Simulation summary

crystal	space group	method	remark	result
ScPt3(110)/RbBr(110) Schottky contact	-	r2SCAN+rVV10 with HSE06 band edges	this method failed a lab check: a barrier's change between two metals on one substrate	electron barrier height 1.92 eV; hole barrier height 3.44 eV
Zr2ON2	P1, triclinic	hybrid DFT (HSE06)	-	theoretical electronic band gap 2.8 eV